Simulation summary

Si2Te (space group Cmcm), holes by HSE06+SOC -> (S²σ/τ)_max at T = 900 K subject to abs(S) ≥ 100 μV/K 22 ×10¹⁰ W/(m K² s)
Ag1 Br2 Cl4 Fr2 Sb1 (space group I4/mmm, #139) by r²SCAN+D4 -> lowest zone-center optical phonon frequency (negative if imaginary) 24.84 cm-1, ⟨ε_∞⟩ 4.480, zero-frequency electronic refractive index (directional average) 2.116, n_e − n_o 0.176
K2MoS4 (space group Pnma) by r²SCAN+rVV10 -> electric field gradient V_zz at Mo 1.67 ×10²¹ V/m², EFG asymmetry parameter η at the Mo site 0.34, unsigned quadrupole coupling constant (QCC) of Mo 0.891 MHz, highest NQR transition frequency for Mo 0.261 MHz
MgZrGa2 intermetallic (space group P4/mmm, #123), (211)-oriented surface by r²SCAN -> workfunction 3.73 eV
As1 In5 P3 Sb1 (space group Cm, #8), +0.75% (001) biaxial strain by evGW@r²SCAN -> calculated E_g (direct) 0.646 eV
LaPd2Ge2 (space group P4/nmm) by r²SCAN -> Fermi-level DOS projected onto La 5d orbitals (per eV per La atom) 0.75, Fermi-level DOS projected onto La 4f orbitals (per eV per La atom) 0.095, Fermi-level DOS projected onto Pd 4d orbitals (per eV per Pd atom) 0.31, Fermi-level DOS projected onto Ge 4s orbitals (per eV per Ge atom) 0.059, Fermi-level DOS projected onto Ge 4p orbitals (per eV per Ge atom) 0.49
Hf4Co3Ru intermetallic (space group I4/mmm, #139) by r²SCAN -> shear modulus 84.0 GPa, elastic modulus 215 GPa, transverse contraction ratio 0.28, density 12.7 g/cm^3, B 163 GPa, A_U 0.01
As1 Sn3 Te4 Y8 (space group R-3m, #166) by r²SCAN+rVV10 -> electric field gradient V_zz at Sn 1.21 ×10²¹ V/m², EFG asymmetry parameter η at the Sn site 0.53, electric field gradient V_zz at As 1.84 ×10²¹ V/m², EFG asymmetry parameter η at the As site 0.00, unsigned quadrupole coupling constant (QCC) of As 13.8 MHz, highest NQR transition frequency for As 6.91 MHz
LiPrSn intermetallic (space group P63mc, #186) by HSE06 (remark: 4f levels left out) -> calculated electronic band gap 0.00 eV
hafnium rhodium arsenide Hf3Rh4As4 (space group Pm, #6) by r²SCAN -> calculated band gap in the presence of spin-orbit coupling 0.00 eV
Sr2FeGaO5 (space group Cmc21), at 300 K by r²SCAN+U -> third- to second-order force ratio F_3/F_2 in percent at classical thermal displacements 17, percentage contribution of four-phonon processes to the scattering of heat-carrying phonons 12, percentage of κ_lat carried by phonon coherences 18
As1 N2 Np2 (space group P-3m1, #164) by r²SCAN -> number of 6d electrons per neptunium atom in filled states 1.9, occupied Np 6d band center relative to the Fermi level -3.52 eV, number of 5f electrons per neptunium atom in filled states 3.8, occupied Np 5f band center relative to the Fermi level -1.25 eV, number of 4s electrons per arsenic atom in filled states 1.5, occupied As 4s band center relative to the Fermi level -10.12 eV
L12 HoAl3, (221)-oriented surface by r²SCAN -> workfunction 3.88 eV
Ag2 Ga2 Se1 Te3 (space group C2, #5) by r²SCAN+rVV10 -> r2SCAN-BTE κ_l ∥ a at 300 K 1.03 W m-1 K-1, BTE-calculated b-direction phonon thermal conductivity κ_ph at 300 K in r2SCAN 1.08 W m-1 K-1, c-axis phonon thermal conductivity κ_ph at T = 300 K (Boltzmann transport equation, r²SCAN meta-GGA) 1.09 W m-1 K-1, mean free path above which phonons carry half of the heat at 300 K (Boltzmann transport, r²SCAN) 21.0 nm, lattice contribution to the thermal conductivity at 300 K (directional average, single isotope per element, r2SCAN + BTE) 1.05 W m-1 K-1, 4-phonon to total scattering rate ratio τ_4ph⁻¹/τ_tot⁻¹ for heat-carrying modes at 300 K (r2SCAN with dispersion correction) 25.6 %
yttrium iron iodide Y6FeI10 (space group P-1, #2) by r²SCAN+rVV10 -> electric field gradient V_zz at Fe -9.67 ×10²¹ V/m², EFG asymmetry parameter η at the Fe site 0.10
platinum gold indium telluride PtAuInTe3 (space group Cmcm, #63) by r²SCAN+rVV10 -> average Bader volume of Pt 21.4 Å3, average Bader volume of Au 23.9 Å3, average Bader volume of In 20.9 Å3, average Bader volume of Te 27.8 Å3
MgRhZn4 intermetallic (space group F-43m, #216) by r²SCAN -> DOS at the Fermi level 0.35 per eV per atom
Ba2Pd4Zn3In intermetallic (space group P-4m2, #115) by r²SCAN -> unsigned quadrupole coupling constant (QCC) of In 27.2 MHz, highest NQR transition frequency for In 4.54 MHz
barium zinc oxide Ba3ZnO (space group Pm-3m, #221) by r²SCAN -> shear modulus 15 GPa, elastic modulus 38 GPa
barium scandium fluoride Ba3Sc2F12 (space group P4/mbm, #127) by r²SCAN -> frequency of the most intense IR-active phonon 423 cm-1, I_IR of the strongest band 1047 km/mol, total infrared absorption intensity 5054 km/mol, highest LO frequency of the IR-active modes 533 cm-1
YMoN3 (space group C2/c) by r²SCAN -> frequency of the most intense IR-active phonon 709 cm-1, I_IR of the strongest band 3082 km/mol, total infrared absorption intensity 9556 km/mol, highest LO frequency of the IR-active modes 1012 cm-1
Pt2Al intermetallic (space group Pnma, #62) by r²SCAN -> mean Bader effective charge Q_B of Pt -1.11 e, mean Bader effective charge Q_B of Al 2.22 e
Mg1 Se1 Te1 Zn1 (space group R3m, #160), +0.8% (0001) biaxial strain by DSH -> calculated E_g (direct) 2.861 eV
Zr3Au2Al intermetallic (space group P4/mmm, #123) by r²SCAN -> average Bader volume of Zr 16.0 Å3, average Bader volume of Au 23.7 Å3, average Bader volume of Al 20.8 Å3